{"formula": "MoMn2GeN", "sg": "P4/mbm", "xc": "DFT (r2SCAN)", "ΔE_hull [meV per atom]": 104, "atomisation energy per atom [eV per atom]": 4.43, "DOS at E_F [per eV per atom]": 0.50, "γ_band [mJ/(mol K²)]": 5.85, "crystal density [g/cm³]": 7.80}
{"formula": "Ca5GeSe6", "sg": "C2/m", "xc": "r2SCAN+rVV10", "C_V at 50 K [J/(mol K)]": 102, "C_V at 100 K [J/(mol K)]": 209, "C_V at 200 K [J/(mol K)]": 271, "C_V at 298 K [J/(mol K)]": 286, "C_V at 600 K [J/(mol K)]": 296, "C_V at 1000 K [J/(mol K)]": 298}
{"formula": "orthorhombic Pt3Cu3Zn2", "sg": "Pmmm", "xc": "DFT (r2SCAN)", "ΔE_hull [meV per atom]": 27, "atomisation energy per atom [eV per atom]": 4.33, "DOS at E_F [per eV per atom]": 0.26, "γ_band [mJ/(mol K²)]": 4.88, "crystal density [g/cm³]": 14.04, "formation energy with SOC [eV per atom]": -0.349}
{"formula": "trigonal Rh2Au3Zn4", "sg": "P-3m1", "xc": "PBEsol+DMFT", "γ_el [mJ/(mol K²)]": 5.832}
{"formula": "monoclinic V6C5", "sg": "C2/m", "case": "element: V", "xc": "a learned potential, harmonic, at constant volume, without any electrons' part, on a structure that the potential relaxed and DFT didn't", "lattice specific heat C_v at 298 K (harmonic phonons, ML potential) [J/(mol K)]": 184}
{"formula": "hexagonal WRh3", "sg": "P6_3/mmc", "xc": "DFT (r2SCAN)", "ΔE_hull [meV per atom]": 0.0, "atomisation energy per atom [eV per atom]": 6.35, "DOS at E_F [per eV per atom]": 0.77, "γ_band [mJ/(mol K²)]": 7.28, "crystal density [g/cm³]": 14.56, "formation energy with SOC [eV per atom]": -0.273}
{"formula": "Hf7Mo", "sg": "I4/mmm", "xc": "PBEsol+DMFT", "γ_el [mJ/(mol K²)]": 29.312}
{"formula": "tetragonal LaCr2SiGeC", "sg": "P4mm", "xc": "PBEsol+DMFT", "γ_el [mJ/(mol K²)]": 20.244}
{"formula": "monoclinic AgPu4O12", "sg": "C2/m", "xc": "DFT (r2SCAN)", "ΔE_hull [meV per atom]": 91, "atomisation energy per atom [eV per atom]": 5.40, "DOS at E_F [per eV per atom]": 0.07, "γ_band [mJ/(mol K²)]": 2.7, "crystal density [g/cm³]": 7.49, "formation energy with SOC [eV per atom]": -2.536}
{"formula": "orthorhombic ordered Ba1.5Ca0.5CoNaN", "sg": "Fmmm", "xc": "PBEsol+DMFT", "γ_el [mJ/(mol K²)]": 11.115}
{"formula": "orthorhombic Ag3MoCl8", "sg": "C222", "xc": "r2SCAN+U+rVV10", "ΔE_hull [meV per atom]": 19, "DOS at E_F [per eV per atom]": 0.31, "γ_band [mJ/(mol K²)]": 8.8, "crystal density [g/cm³]": 4.04}
{"formula": "monoclinic InMoN2", "sg": "C2/m", "xc": "PET-OMat, harmonic, on a structure that the potential relaxed and DFT didn't", "upper-to-lower edge frequency ratio of the lowest phonon band gap (machine-learning potential, 1 if no gap)": 1.09, "E_ZP (ML potential) [meV per atom]": 57.5, "vibrational contribution to the entropy at T = 298 K (ML potential) [J/(mol K)]": 104.0}